With r2SCAN, we obtain for YPd4Zn8 in I4/mmm an orbital-resolved DOS at E_F for Y 4d (eV⁻¹ per Y atom) of 1.40, an orbital-resolved DOS at E_F for Pd 4d (eV⁻¹ per Pd atom) of 0.20 and an orbital-resolved DOS at E_F for Zn 3d (eV⁻¹ per Zn atom) of 0.010.
Calculations on SnGe₂Si₅ in R3m, rhombohedral with optPBE-vdW yield an atomic volume of 23.2 Å³/atom.
Experimentally, RbTi2(PO4)3 (R-3c) has a bulk modulus of 104 GPa (R-3c, single crystal, high-pressure single-crystal XRD). With r2SCAN0, we obtain for NASICON-type RbTi₂(PO₄)₃ an incompressibility of 140 GPa.
With SevenNet-0+D3(BJ) (machine-learned potential), we obtain for LiScZr₂O₆ in R3, rhombohedral an incompressibility of 124 GPa.
With r2SCAN, we obtain for MgCo₂Be₈Si in R3m, rhombohedral an incompressibility of 149 GPa.
Calculations on Mn₂RhAu₆ in C2/m, monoclinic with r2SCAN yield an EFG V_zz (Mn) of -1.02 ×10²¹ V/m², a Mn quadrupolar asymmetry parameter η_Q of 0.66, a magnitude of the Mn quadrupole coupling constant of 8.14 MHz, a max. NQR freq. (Mn) of 2.28 MHz, an EFG V_zz (Rh) of -4.45 ×10²¹ V/m² and a Rh quadrupolar asymmetry parameter η_Q of 0.82.
With r2SCAN+rVV10, we obtain for YPdP in P63/mmc (+3% biaxial strain in the (0001) plane, other dimensions held) a total energy per atom referenced to zero strain of 32.70 meV per atom and an average in-plane stress (tensile positive) of 8.907 GPa.
With r2SCAN, we obtain for MgPd₃Ga in Cmcm, orthorhombic an EFG V_zz (Mg) of 0.09 ×10²¹ V/m², a Mg quadrupolar asymmetry parameter η_Q of 0.96, a magnitude of the Mg quadrupole coupling constant of 0.438 MHz, a max. NQR freq. (Mg) of 0.117 MHz, an EFG V_zz (Ga) of 1.14 ×10²¹ V/m² and a Ga quadrupolar asymmetry parameter η_Q of 0.43.